1. monoclinic C10H8Cl2N2OPb (C2, no. 5): r²SCAN+rVV10 hole density of states mass 13 m_e, effective density of valence states at 300 K 1.1e+21 per cm³, distance to the next valence band 0.10 eV
2. monoclinic Y(OH)2Cl (P21/m, no. 11): r²SCAN+rVV10 hole density of states mass 2.1 m_e, effective density of valence states at 300 K 7.9e+19 per cm³, distance to the next valence band 0.11 eV
3. monoclinic MnCrCl6 (C2, no. 5): r²SCAN+U+rVV10 hole density of states mass 6.2 m_e, effective density of valence states at 300 K 3.9e+20 per cm³, distance to the next valence band of its spin 0.43 eV
4. monoclinic C2H10Li2N2O8S2 (C2/c, no. 15): r²SCAN+rVV10 hole density of states mass 20 m_e, effective density of valence states at 300 K 2.3e+21 per cm³, distance to the next valence band 0.00 eV
5. triclinic C4H13NO6P2Zn (P-1, no. 2): r²SCAN+rVV10 hole density of states mass 7.4 m_e, effective density of valence states at 300 K 5.1e+20 per cm³, distance to the next valence band 0.20 eV
6. triclinic NaCo2(SO3)2(OH)·H2O (P-1, no. 2): r²SCAN+U+rVV10 hole density of states mass 3.8 m_e, effective density of valence states at 300 K 1.9e+20 per cm³, distance to the next valence band of its spin 0.04 eV, distance to the valence top of the other spin 0.07 eV
7. monoclinic SrSn2I6 (C2/m, no. 12): r²SCAN+rVV10 hole density of states mass 3.9 m_e, effective density of valence states at 300 K 1.9e+20 per cm³, distance to the next valence band 0.01 eV
8. monoclinic C8H6CaO5 (P21/c, no. 14): r²SCAN+rVV10 hole density of states mass 12 m_e, effective density of valence states at 300 K 1.1e+21 per cm³, distance to the next valence band 0.00 eV
9. orthorhombic YCl2F (Immm, no. 71): r²SCAN+rVV10 hole density of states mass 5.0 m_e, effective density of valence states at 300 K 2.8e+20 per cm³, distance to the next valence band 0.04 eV
10. monoclinic ZnHSe (C2/m, no. 12): r²SCAN+rVV10 hole density of states mass 3.1 m_e, effective density of valence states at 300 K 1.3e+20 per cm³, distance to the next valence band 0.00 eV
11. Mn2PtS6 (C2/m): r²SCAN+rVV10 hole density of states mass 5.2 m_e, effective density of valence states at 300 K 3e+20 per cm³, distance to the next valence band of its spin 0.06 eV
12. orthorhombic NpI3 (neptunium triiodide) (Cmcm, no. 63): r²SCAN+rVV10 hole density of states mass 2.8 m_e, effective density of valence states at 300 K 1.2e+20 per cm³, distance to the next valence band of its spin 0.01 eV
13. TiCl3 (P-1): r²SCAN+U+rVV10 hole density of states mass 8.4 m_e, effective density of valence states at 300 K 6.1e+20 per cm³, distance to the next valence band of its spin 0.01 eV
14. triclinic TaTe4I (P-1, no. 2): r²SCAN+rVV10 hole density of states mass 0.86 m_e, effective density of valence states at 300 K 2e+19 per cm³, distance to the next valence band 0.25 eV
15. C6H10CdN4O8S2 (P21/c): r²SCAN+rVV10 hole density of states mass 7.3 m_e, effective density of valence states at 300 K 5e+20 per cm³, distance to the next valence band 0.00 eV